Sr$_{3}$Ca$_{5}$Mn$_{8}$O$_{24}$ (P4/mmm, no. 123) was studied in r2SCAN+U, where its density of states effective mass for electrons equals 3.0 m0, its effective density of states for electrons at T = 300 K equals 1.3e+20 per cm³, its energy distance to the next-lowest conduction band with the same spin orientation equals 0.00 eV, its hole mass equals 1.4 m0, its effective hole mass for density of states calculations equals 1.8 m0 and its effective density of states in the valence band at 300 K equals 6e+19 per cm³.
Within r2SCAN, a crystalline TaN/a-Al$_{2}$O$_{3}$ gate stack, interfacial oxygen 2 nm⁻² (remark: a learned potential made the glass) is found to have a workfunction of the detached gate metal of 5.937 eV and an unrelaxed work of separation of 2.094 J/m2.
tetragonal SrYB₁₂ (P4/mmm, #123) was studied in r2SCAN, where its mean atoms-in-molecules (AIM) basin volume for Sr equals 16.4 Å3, its mean atoms-in-molecules (AIM) basin volume for Y equals 15.3 Å3 and its mean atoms-in-molecules (AIM) basin volume for B equals 9.1 Å3.
Within r2SCAN+U+rVV10, KMnAsCl$_{6}$ (P312, no. 149) is found to have a volume of 27.4 A^3/atom.
Ti$_{13}$O$_{22}$ (P$\bar{1}$, no. 2) was studied in HSE06, where its calculated smallest direct band-gap energy E$_{g}$,dir equals 1.43 eV.
Within r2SCAN + SOC, AsN$_{4}$S$_{4}$F$_{5}$ (P2$_{1}$/m, no. 11) is found to have an energy separation of the spin-split valence bands of 0.00 meV, a spin-splitting coefficient α$_{VB}$ of 0.00 eV Å, a CB spin splitting of 0.00 meV and a conduction-band spin-splitting coefficient α of 0.00 eV Å.
Within HSE06, YAm6O12 (R-3) is found to have a calculated energy gap for one spin direction of 5.24 eV.
O substituting for Se in barium triselenide (P$\bar{4}$2$_{1}$m, no. 113) (4e site, x = 0.19, y = 0.69, z = 0.48, in the growth limit that most favours the defect) was studied in r2SCAN+rVV10 with HSE06 band edges, where its formation energy in the +2 charge state with the Fermi level at the valence band maximum equals 1.05 eV, its formation energy in the +1 charge state with the Fermi level at the valence band maximum equals 0.84 eV, its formation energy in the 0 charge state with the Fermi level at the valence band maximum equals 1.18 eV, its formation energy in the -1 charge state with the Fermi level at the valence band maximum equals 3.10 eV and its formation energy in the -2 charge state with the Fermi level at the valence band maximum equals 4.53 eV.